{"formula": "rhombohedral LaCuO₃", "xc": "MACE-MPA-0 (machine-learned potential)", "volume of the unit cell (hexagonal axes, 30 atoms) [Å³]": 355.1, "volume per atom [Å³]": 11.84}
{"formula": "Sc₂CrRe₃", "sg": "#166", "xc": "DFT-r2SCAN", "unit cell volume (hexagonal axes, 18 atoms) [Å³]": 302.0}
{"formula": "TaPt₄Se₁₀", "sg": "#12", "xc": "r2SCAN+rVV10", "volume of the unit cell (30 atoms) [Å³]": 667.7}
{"formula": "hilgardite-3A (Ca₂B₅O₉Cl·H₂O)", "sg": "#1", "xc": "DFT-r2SCAN", "cell volume [Å³]": 613.8, "number of formula units Z": 3}